DFT results

SrCe2Cu4Ge4 in No. 71
functional: r2SCAN+rVV10
unit cell volume (Z = 2): 415.6 Å³

Zr3In2Ga in No. 123
functional: DFT-PBEsol
unit cell volume (6 atoms): 121.3 Å³